Simulation summary

K2NbO3(OH) (Pc) by r2SCAN, harmonic, at constant volume → r²SCAN-calculated harmonic lattice heat capacity C_v at 298 K 153.6 J/(mol K)
TlCu3S2 (P6_3/mmc), element: Tl by r2SCAN, harmonic, at constant volume → r²SCAN-calculated harmonic lattice heat capacity C_v at 298 K 138.6 J/(mol K)
NaGeO(AsO4) (C2/c) by r2SCAN, harmonic, at constant volume → r²SCAN-calculated harmonic lattice heat capacity C_v at 298 K 144.8 J/(mol K)
LaBi2O3 (P-3m1) by r2SCAN+rVV10, harmonic, at constant volume → r²SCAN-calculated harmonic lattice heat capacity C_v at 298 K 132.0 J/(mol K)
SrPtSi (P213) by r2SCAN, harmonic, at constant volume → r²SCAN-calculated harmonic lattice heat capacity C_v at 298 K 69.3 J/(mol K)
PrPt4B (P6/mmm) by r2SCAN+rVV10, harmonic, at constant volume → r²SCAN-calculated harmonic lattice heat capacity C_v at 298 K 137.4 J/(mol K)
NdAuSb (P6_3/mmc) by r2SCAN, harmonic, at constant volume → r²SCAN-calculated harmonic lattice heat capacity C_v at 298 K 73.2 J/(mol K)
orthorhombic copper germanium selenide (Cu2GeSe3), element: Ge by r2SCAN+rVV10, harmonic, at constant volume → r²SCAN-calculated harmonic lattice heat capacity C_v at 298 K 142.2 J/(mol K); vs lab value: heat capacity 148 J/(mol K) (300 K)
LiLuO2 (I41/amd), element: Li by r2SCAN, harmonic, at constant volume → r²SCAN-calculated harmonic lattice heat capacity C_v at 298 K 82.0 J/(mol K)
SrSi2 (strontium disilicide) (P-3m1) by r2SCAN, harmonic, at constant volume → r²SCAN-calculated harmonic lattice heat capacity C_v at 298 K 67.2 J/(mol K)
K2LiCuTe2 (P-4m2), element: Cu by r2SCAN+rVV10, harmonic, at constant volume → r²SCAN-calculated harmonic lattice heat capacity C_v at 298 K 142.8 J/(mol K)
Ca3CoScO6 (R-3c) by r2SCAN, harmonic, at constant volume → r²SCAN-calculated harmonic lattice heat capacity C_v at 298 K 213 J/(mol K)
Cs2KIrBr6 (Fm-3m), element: Cs by r2SCAN, harmonic, at constant volume → r²SCAN-calculated harmonic lattice heat capacity C_v at 298 K 243 J/(mol K)
CrCuB (Cmcm) by r2SCAN, harmonic, at constant volume → r²SCAN-calculated harmonic lattice heat capacity C_v at 298 K 57.6 J/(mol K)
TlLaSe2 (P63/mmc), element: Tl by r2SCAN, harmonic, at constant volume → r²SCAN-calculated harmonic lattice heat capacity C_v at 298 K 97.6 J/(mol K)
Ni2Si (dinickel silicide) (P-62m) by r2SCAN, harmonic, at constant volume → r²SCAN-calculated harmonic lattice heat capacity C_v at 298 K 66.0 J/(mol K); vs lab value: Ni2Si (Pnma): heat capacity 72.57 J/(mol K) (298.15 K)
BiPaO4 (P4/mmm) by r2SCAN, harmonic, at constant volume → r²SCAN-calculated harmonic lattice heat capacity C_v at 298 K 125.4 J/(mol K)
Pa3Co3Sb4 (I-43d), element: Sb by r2SCAN+rVV10, harmonic, at constant volume → r²SCAN-calculated harmonic lattice heat capacity C_v at 298 K 239 J/(mol K)
ReO3-type calcium zirconium hexafluoride (CaZrF6) by r2SCAN, harmonic, at constant volume → r²SCAN-calculated harmonic lattice heat capacity C_v at 298 K 170.4 J/(mol K)
LiBaInSb2 (I-4m2), element: Ba by r2SCAN+rVV10, harmonic, at constant volume → r²SCAN-calculated harmonic lattice heat capacity C_v at 298 K 119.0 J/(mol K)
KZnAs (P-6m2), element: K by r2SCAN, harmonic, at constant volume → r²SCAN-calculated harmonic lattice heat capacity C_v at 298 K 71.7 J/(mol K)